Calculated properties

millerite (NiS) | r2SCAN | Ni 3d PDOS at E_F (states/eV/Ni atom): 0.41 | S 3p PDOS at E_F (states/eV/S atom): 0.29
orthorhombic ZrV₃C (No. 62) | r2SCAN | Zr 4d PDOS at E_F (states/eV/Zr atom): 0.80 | V 3d PDOS at E_F (states/eV/V atom): 0.94 | C 2p PDOS at E_F (states/eV/C atom): 0.15
orthorhombic HfCu₅Zn₇ (No. 44) | r2SCAN | Hf 5d PDOS at E_F (states/eV/Hf atom): 1.77 | Cu 3d PDOS at E_F (states/eV/Cu atom): 0.12 | Zn 3d PDOS at E_F (states/eV/Zn atom): 0.011
tetragonal La₄FeRu₃As₄O₄ (No. 115) | r2SCAN | O 2p PDOS at E_F (states/eV/O atom): 0.007
tetragonal MnPdAu₂ (No. 119) | r2SCAN | Mn 3d PDOS at E_F (states/eV/Mn atom): 0.23 | Pd 4d PDOS at E_F (states/eV/Pd atom): 0.14 | Au 5d PDOS at E_F (states/eV/Au atom): 0.054
Y2Sc5 (C2/m) | r2SCAN | Y 4d PDOS at E_F (states/eV/Y atom): 0.93 | Sc 3d PDOS at E_F (states/eV/Sc atom): 0.83
tetragonal ScCrRh₂ (No. 123) | r2SCAN | Sc 3d PDOS at E_F (states/eV/Sc atom): 0.16 | Cr 3d PDOS at E_F (states/eV/Cr atom): 0.80 | Rh 4d PDOS at E_F (states/eV/Rh atom): 0.67
monoclinic CsK₂OsBr₈ (No. 10) | r2SCAN+rVV10 | Os 5d PDOS at E_F (states/eV/Os atom): 0.73 | Br 4p PDOS at E_F (states/eV/Br atom): 0.10
orthorhombic Hf₂Co₂Ni (No. 71) | r2SCAN | Hf 5d PDOS at E_F (states/eV/Hf atom): 0.69 | Co 3d PDOS at E_F (states/eV/Co atom): 0.54 | Ni 3d PDOS at E_F (states/eV/Ni atom): 0.75
tetragonal Cr₄Rh₅Ir₄ (No. 87) | r2SCAN | Cr 3d PDOS at E_F (states/eV/Cr atom): 0.79 | Rh 4d PDOS at E_F (states/eV/Rh atom): 0.77 | Ir 5d PDOS at E_F (states/eV/Ir atom): 0.81
orthorhombic SrPtCu (No. 74) | r2SCAN | Sr 4d PDOS at E_F (states/eV/Sr atom): 0.24 | Pt 5d PDOS at E_F (states/eV/Pt atom): 0.099 | Cu 3d PDOS at E_F (states/eV/Cu atom): 0.048
Ti2Pt3Cu3 (R32) | r2SCAN | Ti 3d PDOS at E_F (states/eV/Ti atom): 0.67 | Pt 5d PDOS at E_F (states/eV/Pt atom): 0.22 | Cu 3d PDOS at E_F (states/eV/Cu atom): 0.092